DFT results

KC6O3NH2Cl2 in P-1, p-type carriers
functional: r2SCAN + SOC
Seebeck coefficient at 300 K (doping 1e+18 per cm³): 634 μV/K
Seebeck coefficient at 300 K (doping 1e+19 per cm³): 436 μV/K
Seebeck coefficient at 300 K (doping 1e+20 per cm³): 238 μV/K
Seebeck coefficient at 300 K (doping 1e+21 per cm³): 59 μV/K

ZnTl2SnSb4 in I-42m
functional: r2SCAN
density: 6.518 g/cm³
mean distance to the nearest neighbour: 2.743 Å
lattice constant a: 6.486 Å
lattice constant c: 13.08 Å
mean distance from the Sb site to its 4 nearest neighbours: 2.819 Å